Calculated properties

* MnPt₅Ni₆ intermetallic (Cmmm), (010) slab, 11.2 Å slab: r2SCAN electronic DOS in a window of about ±0.2 eV centered on the Fermi energy 1.012 states/eV per atom, spin polarisation of the electronic states near the Fermi level -61.24 %, highest spin moment of any atom 3.846 Bohr magnetons
* vanadium iron boride (V₃Fe₅B₂) (P4/mbm): r2SCAN N_3d(EF) of V in states/(eV·V atom) 0.46, N_3d(EF) of Fe in states/(eV·Fe atom) 0.41, N_2p(EF) of B in states/(eV·B atom) 0.066
* Sc₃Sb₂S (P3̄m1): r2SCAN calculated band gap Eg 0.00 eV
* iridium indium boride (Ir₄InB₄) (P4₂/n): r2SCAN abs(CQ) for B 1.71 MHz, highest ν_NQR(B) 0.870 MHz